DFT results

film of hexagonal NbN(101̄0) on orthorhombic PbO(100) | r2SCAN+rVV10 | shortest film–substrate distance 3.32 Å | interface dipole potential 0.53 eV
Zr₄SiAs (No. 124) | r²SCAN | unscreened plasma energy of the conduction electrons 3.35 eV | smallest principal Drude plasma energy ħω_p 1.95 eV | position of the lowest plasmon resonance 17.80 eV | solar absorptance of an opaque sample 44 % | visible transmittance T_vis at a film thickness of 10 nm 24 % | energy width ΔE of the hyperbolic window 0.00 eV
hexagonal La₂O₃ (No. 164), Zr_{La}-V_{La} | r²SCAN | complex binding energy for Zr_{La} (q = +1) + V_{La} (q = -3) → (Zr_{La}-V_{La}) (q = -2) (positive if bound) 0.69 eV
Ba3VAsO8 (R-3m), random alloy | HSE | computed SOC-corrected band gap 5.56 eV